Computed values

HSE06 gives a barium-site vacancy in BaSr2AlO4F (I4/mcm) (remark: further charges may be stable) a transition level above valence band (0/-2) of 0.89 eV and a transition level below conduction band (0/-2) of 5.23 eV.
r²SCAN predicts that Y2HfRh2 (P4/mbm) has a resistivity times mean free path along worst axis of 25.8 ×10⁻¹⁶ Ω m².
r²SCAN predicts that Ca2ZnO3 (Cmc21) has an electronic permittivity by r2SCAN of 3.41.
r2SCAN+rVV10 predicts that the 119Sn Mössbauer spectrum of wurtz-stannite Ag2CdSnS4 has an isomer shift against CaSnO3 or SnO2 (Sn) of 1.39 mm/s, a quadrupole splitting (Sn) of -0.10 mm/s, a field gradient Vzz (Sn) of 1.20 ×10²¹ V/m² and a field gradient's asymmetry (Sn) of 0.28.
r²SCAN predicts that Ti2ZnC MAX phase has a phonon energy below which half of the resistivity at 77 K lies of 6.8 meV.
r²SCAN gives CuZnSi2O6 (C2/c) (remark: has imaginary modes; without LO-TO splitting) a highest zone-center phonon frequency of 1070 cm⁻¹.
LDA gives wurtzite CdTe (P63mc) (-0.5% [0001] uniaxial strain) a lowest optical phonon at the zone centre (negative if imaginary) of 26.04 cm⁻¹.
r2SCAN+rVV10 with HSE06 band edges predicts that phosphorus-site carbon in monoclinic GeP (C2/m) (4i Wyckoff site with reduced coordinates (0.34, 0, 0.32)) has a unpaired electrons (charge 0) of 1 and a unpaired electrons (charge -1) of 0.00.
r2SCAN+rVV10 gives Fr2Li2HfPo4 (C222) a mean Bader charge (Fr) of 0.77 e, a mean Bader charge (Li) of 0.87 e, a mean Bader charge (Hf) of 1.60 e and a mean Bader charge (Po) of -1.22 e.
r²SCAN predicts that MnRuZn2 (I4/mmm) has a mean interband ε2 from 800 to 2500 nm of 20.
PBEsol gives SrWF6 (P312) a lowest optical phonon at the zone centre (negative if imaginary) of 54.13 cm⁻¹.
r²SCAN gives TaO(AsO4) (P4/n) a bulk over shear modulus of 1.14, a longitudinal sound speed of 5.05 km/s, a transverse sound speed of 3.21 km/s, a mean sound speed of 3.53 km/s, a Debye temperature of 454 K and a minimum lattice thermal conductivity of 1.2 W/(m K).
HSE06 gives iodine-site sulfur (site 3 of 6) in ReI3 (P21/m) (1 in every 18 substituted) a calculated widest gap near the Fermi level of 0.780 eV and a calculated gap between filled and empty levels of 0.000 eV.
vdW-DF-cx predicts that LaTaN2O (Fmmm) has a mean electron effective mass of 0.35 electron masses.
r²SCAN predicts that ScRhSi (Pnma) has a mean on site force constant (Sc) of 122 N/m, a mean on site force constant (Rh) of 171 N/m and a mean on site force constant (Si) of 173 N/m.
r²SCAN gives Sm3GaO6 (Cmc21) a shear modulus of 61.2 GPa, a Young's modulus of 161 GPa, a Poisson ratio of 0.31, a density of 7.19 g/cm³, a hydrostatic bulk modulus of 144 GPa and a universal anisotropy index of 0.30.